DFT results

Crystal  Space group  Theory  Remark  Logarithmic volume derivative of the magnetic moment  Bulk modulus [GPa]
Hf2FeZn  P4/mmm  r²SCAN  -  2.22  127
V2CrCo3Ga2  Pn-3m  r²SCAN  -  1.85  192
Mg2CrPd9  P4/mmm  r²SCAN  -  0.53  151
CaScSb  P4/nmm  r2SCAN+rVV10  -  1.57  52.9
MgCo5Zn7  Imm2  r²SCAN  -  0.61  116
Fe12P5  R32  r²SCAN  -  1.18  175
AgCoCr4Se8  F-43m  r²SCAN  -  0.53  73.9
La2Nb2O5Se2  I4/mmm  r²SCAN  -  0.28  103
Zr5Zn4  P6_3/mcm  r²SCAN  -  6.47  101
Er3FeSi3  C2/m  r²SCAN  4f moments left out  1.14  98.5
Zr2Co2In  P4/mbm  r²SCAN  -  1.32  122
MnIrGe  P-62m  r²SCAN  -  0.58  157
V5Mo4Mn  P4/mmm  r²SCAN  -  3.23  187
Cu3TiS4  I-42m  r²SCAN  -  1.25  85.4
Mg2Ta2FeCoIr2  P-4m2  r²SCAN  -  4.08  172
VPd9Zn2  P4/mmm  r²SCAN  -  2.33  175
TaMnNi6  P4/mmm  r²SCAN  -  1.01  209
AgRh2F12  P-1  r2SCAN+rVV10  -  0.02  23.6
CeRh4B4  P4_2/nmc  r²SCAN  -  4.87  228
MgCrSe2  P4/mmm  r²SCAN  -  0.22  73.6
Sc5MgAl3  P6_3/mcm  r²SCAN  -  0.57  70.6
EuAg4In8  I4/mmm  r²SCAN  -  0.00  59.8
CaNiPt3B  Cmmm  r²SCAN  -  3.24  160
Fe2Ta2O7  C2/m  r2SCAN+U  -  0.05  84.7
NbMnFeAl  F-43m  r²SCAN  -  1.00  139
MnAgAu4  P4/mmm  r²SCAN  -  0.26  128
Sc3Zr3MnSb2  P-62m  r²SCAN  -  2.22  73.2
Hf2TiAs3  P-3m1  r²SCAN  -  4.33  116
Ti4MnCu3  P4/mmm  r²SCAN  -  2.17  149
MgMnFe2C  P4/mmm  r²SCAN  -  0.92  122
La2FeIrSi4  Amm2  r²SCAN  -  3.88  110
Ni2RhPt9  P4/mmm  r²SCAN  -  1.98  254